Simulation summary

With DFT (r2SCAN), we obtain for monoclinic Sr₃Fe₉O₁₆ (Cm, no. 8) a cell volume of 721.8 Å³ and a number of formula units Z of 2.
Calculations on hexagonal Mg₆PdIn₂ (P6̄2m, no. 189) with DFT-PBEsol yield a cell volume of 188.5 Å³, a number of formula units Z of 1 and a volume per atom of 20.95 Å³.
Calculations on tetragonal ZrAuAg (I4mm, no. 107) with hybrid DFT (HSE06) yield a cell volume (6 atoms) of 112.5 Å³.
With DFT (r2SCAN), we obtain for K2CuP (Cmcm) a cell volume (16 atoms) of 416.3 Å³.
With r2SCAN+rVV10, we obtain for triclinic RbLiBe₂F₆ (P1, no. 1) a cell volume (10 atoms) of 123.5 Å³ and a volume per atom of 12.35 Å³.
Calculations on triclinic Ag₄Cu₄Al₈OTe₁₅ (P1, no. 1) with HSEsol yield a cell volume (Z = 1) of 893.1 Å³.
With vdW-DF3-opt2, we obtain for Be3HgS4 (P-43m) a cell volume of 135.6 Å³ and a number of formula units Z of 1.
Calculations on tetragonal dipotassium telluride (P4/nmm, no. 129) with DFT (r2SCAN) yield a cell volume (Z = 2) of 251.7 Å³.
Calculations on K4Pb4As2SbP (Cm) with DFT-PBEsol yield a cell volume of 794.3 Å³, a number of formula units Z of 2 and a volume per atom of 33.10 Å³.
With DFT (r2SCAN), we obtain for orthorhombic CdInGaSe₄ (P222, no. 16) a cell volume (7 atoms) of 193.4 Å³.
Calculations on Cr3Ge2 (P-6m2) with DFT-PBEsol yield a cell volume (5 atoms) of 67.40 Å³ and a volume per atom of 13.48 Å³.
Calculations on monoclinic Nb₄V₂BC₄ (C2/m, no. 12) with DFT-PBE yield a cell volume of 258.7 Å³ and a number of formula units Z of 2.
With AM05, we obtain for tetragonal Ba₅CaGa₂O₂ (I4/mmm, no. 139) a cell volume of 588.0 Å³ and a number of formula units Z of 2.
Calculations on cubic GaB₃As₄ (P4̄3m, no. 215) with DFT-PBEsol yield a cell volume (8 atoms) of 125.8 Å³ and a volume per atom of 15.72 Å³.
Calculations on NaNbO2 (P63/mmc) with optB88-vdW yield a cell volume of 89.01 Å³ and a number of atoms in the cell of 8.
Calculations on tetragonal Hf₂ZrTiPd₄Ge₈ (I4mm, no. 107) with DFT-PBEsol yield a cell volume of 524.6 Å³, a number of atoms in the cell of 32 and a volume per atom of 16.39 Å³.